Simulation summary

formula  space group  case  functional  remark  Seebeck coefficient at 900 K (doping 1e+18 per cm³) [μV/K]  Seebeck coefficient at 900 K (doping 1e+19 per cm³) [μV/K]  Seebeck coefficient at 900 K (doping 1e+20 per cm³) [μV/K]  Seebeck coefficient at 900 K (doping 1e+21 per cm³) [μV/K]
InGeTe3  R-3, #148  p-type carriers  r2SCAN + SOC  The undoped crystal's own electrons and holes change the coefficient by 10 μV/K or more up to 10¹⁹ per cm³ at 900 K, and the second set's often at heavier doping and lower temperature too. Those values hang on the gap, and on giving electrons and holes the same relaxation time. r2SCAN usually makes a gap too narrow. HSE06 gives these bands a gap of 0.95 eV  19  429  288  122
CaBiO(CO3)F  Pcca, #54  n-type conduction  HSE06 + SOC  -  -616  -419  -227  -72